Within WC, C9Si7 (Pm) is found to have a cell volume V (16 atoms) of 162.8 Å³ and a volume per atom of 10.18 Å³.
LaBO3 (R3m) was studied in HSE06, where its cell volume V (hexagonal axes) equals 184.7 Å³ and its number of formula units Z equals 3.